First-principles data

crystal	space group	system	method	remark	result	measured
MgGa2O4 (magnesium gallium oxide)	No. 8	-	r2SCAN	-	bulk over shear modulus 2.01; longitudinal sound speed 7.73 km/s; transverse sound speed 4.23 km/s; mean sound speed 4.72 km/s; Debye temperature 648 K; minimum lattice thermal conductivity 1.9 W/(m K)	-
Si2Ta2Ti	No. 127	Si-site Sb (Sb(Si)), site fraction 1/12	AM05	-	substitution energy 2.7 eV	-
Gd2CoSiI2	P3m1	-	r²SCAN+rVV10	-	calculated band gap with spin-orbit coupling 0.00 eV	-
BiCuO2	No. 11	-	MACE-MPA-0+D3(BJ) (machine-learned potential)	-	shear modulus (Hill average) 20.14 GPa; Young's modulus (Hill average) 53.71 GPa; Poisson's ratio (Hill average) 0.333; longitudinal speed of sound in a polycrystal 3.196 km/s; transverse speed of sound in a polycrystal 1.599 km/s; elastic Debye temperature 211.7 K	-
Cs2Np3O14Se2	No. 2	-	r²SCAN shifted to the HSE06 gap	-	refractive index at 589 nm (at 13° from c) 1.78; refractive index at 589 nm (at 53° from b) 1.84; refractive index at 589 nm (at 36° from a) 1.88	-
Eu3InP3	Pnma	-	HSE06	-	calculated least direct gap 0.17 eV	band gap = 0.5 eV (approximate, from ln rho = Eg/2kT fit over 130-300 K, resistivity vs temperature)
CuFrPuSe3	No. 63	-	r²SCAN+rVV10 shifted to the HSE06 gap	-	calculated onset above band gap 0.32 eV; onset of direct absorption at 10 per μm 1.52 eV; direct absorption at 589 nm 26 per μm; efficiency of an ideal solar cell 0.5 μm thick by direct absorption 22.6 %	-
VWSe2Te2	P-6m2	-	rVV10	-	lowest optical phonon at the zone centre (negative if imaginary) 20.41 cm⁻¹	-
Co3Lu2Si5	No. 15	-	r2SCAN	-	states at the Fermi level per eV per atom of its element (Lu 5d) 0.35; states at the Fermi level per eV per atom of its element (Lu 4f) 0.003; states at the Fermi level per eV per atom of its element (Co 3d) 0.58; states at the Fermi level per eV per atom of its element (Si 3p) 0.16	-
GaH2PuRu	No. 63	-	r2SCAN	-	states at the Fermi level per eV per atom of its element (Pu 6d) 0.29; states at the Fermi level per eV per atom of its element (Pu 5f) 1.28; states at the Fermi level per eV per atom of its element (Ru 4d) 0.56; states at the Fermi level per eV per atom of its element (Ga 4s) 0.029; states at the Fermi level per eV per atom of its element (Ga 4p) 0.28; states at the Fermi level per eV per atom of its element (H 1s) 0.012	-
C4H4O4Pb	No. 14	-	r²SCAN+rVV10	-	mean Bader basin volume (Pb) 20.9 Å³; mean Bader basin volume (H) 6.3 Å³; mean Bader basin volume (C) 6.7 Å³; mean Bader basin volume (O) 15.0 Å³	-
Ag16Cd7O32Si8Tc	No. 1	-	HSEsol	-	calculated band gap 0.6 eV	-
Cl2FGeTl	No. 11	-	r²SCAN+rVV10	-	energy above hull 65 meV/atom; cohesive energy 3.40 eV/atom; density 4.43 g/cm³; formation energy with spin-orbit coupling -1.377 eV/atom	-
GeS4Ta	No. 11	-	r²SCAN+rVV10	-	density 5.32 g/cm³; energy above competing phases 62 meV/atom; cohesive energy 4.86 eV/atom; states at Fermi level 0.19 per eV per atom	-
ScHf5C6	C2/m	-	r2SCAN	-	volume 13 Å³ per atom	-
O5RuSr2Zn	No. 36	-	r2SCAN	-	electron mass (along a) 8.9 m_e; electron mass (along b) 26 m_e; electron mass (along c) 41 m_e	-
Ga2MgRh3	No. 123	-	r2SCAN	-	states at the Fermi level 0.21 per eV per atom	-
petedunnite (CaO6Si2Zn)	No. 15	Ca-site Ho (Ho(Ca)), at the allowed chemical potentials that minimize its formation energy	r²SCAN with HSE06 band edges	further charges may be stable	formation energy with Fermi level in mid gap 0.23 eV	-
MgN2Ti4(010) surface	No. 63	-	r2SCAN	-	work function 3.0 eV	-
B3ErMo	No. 11	-	r2SCAN	-	field gradient Vzz (Mo) -3.70 ×10²¹ V/m²; field gradient's asymmetry (Mo) 0.26; quadrupole coupling size (Mo) 1.97 MHz; highest NQR line (Mo) 0.583 MHz	-
CoGeHf(201) surface	No. 62	-	r2SCAN	-	surface energy 2.2 J/m²	-
Pt2Ru	No. 71	-	PET-OMat-S (machine-learned potential)	-	volume 15 Å³ per atom	-
Cr on β-Ga2O3(100)	-	-	r²SCAN with HSE06 band edges	this method failed its lab check	electron barrier 0.63 eV; hole barrier 3.56 eV	-
FeIn4Y	No. 63	-	r2SCAN	-	net magnetic moment 0.0 μB per atom	-